| formula | space group | case | theory | remark | result | expt. |
|---|---|---|---|---|---|---|
| VGe | P2₁3 | - | DFT-r2SCAN | - | modulus of rigidity 77.5 GPa; modulus of elasticity 201 GPa; Poisson ratio (ν) 0.30; density ρ 7.23 g/cm³; incompressibility K 168 GPa; A^U 0.06 | - |
| Zr₂Pd₃Cu₄ | C2/m | - | DFT-r2SCAN | - | unscreened Drude ħω_p 3.68 eV; lowest of the three principal unscreened plasma energies 3.26 eV; lowest plasmon energy 12.86 eV; fraction of incident sunlight absorbed by an opaque specimen 46 %; luminous transmittance of a 10 nm thick film 22 %; energy width ΔE of the hyperbolic window 0.00 eV | - |
| ordered Sc₂In₀.₅Al₀.₅N | P6̄m2 | - | DFT-r2SCAN | - | real part of the dielectric function at 633 nm 3.2; imaginary part of the dielectric function at 633 nm 13 | - |
| (101̄2) NiAs-type MnO surface | P6₃/mmc | - | r2SCAN+U | - | surface energy σ 1.15 J/m2 | - |
| Bi₂WO₄(TeO₃)₂ | C2/c | - | r2SCAN+rVV10 | - | mean atomic volume 14.2 Å³ per atom | - |
| amorphous In₀.₄₁Si₀.₂₄Sn₀.₂₃Mg₀.₁₂O₁.₆₇₅ | - | - | r2SCAN+rVV10 | a learned potential made the glass | harmonic lattice specific heat C_V at 100 K 0.181 J g⁻¹ K⁻¹; harmonic lattice specific heat C_V at 150 K 0.270 J g⁻¹ K⁻¹; harmonic lattice specific heat C_V at 200 K 0.340 J g⁻¹ K⁻¹; harmonic lattice specific heat C_V at 250 K 0.394 J g⁻¹ K⁻¹; harmonic lattice specific heat C_V at room temperature 0.435 J g⁻¹ K⁻¹; harmonic lattice specific heat C_V at 400 K 0.490 J g⁻¹ K⁻¹ | - |
| CdAl4As4S | R3m | at 300 K | DFT-r2SCAN | - | cubic force at classical thermal amplitudes (% of harmonic) 17; Γ_4ph as a percentage of Γ_total for heat-carrying phonons 14; off-diagonal contribution to lattice thermal conductivity in percent 0.00 | - |
| Mo₃Ge | Pm3̄m | - | PBEsol+SOC | - | theoretical bandgap 0.00 eV | Mo3Ge (A15, Pm-3n): band gap = 0 eV (a metal, no gap) |